Simulation summary

Calculations on rhombohedral In2Li3 (R-3m, no. 166) with linear response in PBEsol yield a λ_e-ph of 0.31.
Calculations on ScPdCu4 (F-43m) with linear response in PBEsol yield a λ_e-ph of 0.33.
With linear response in PBEsol, we obtain for tetragonal Lu2NiPd (P4/mmm, no. 123) a λ_e-ph of 0.30.
With linear response in r2SCAN, we obtain for orthorhombic LaPt (Cmcm, no. 63) a λ_e-ph of 0.45.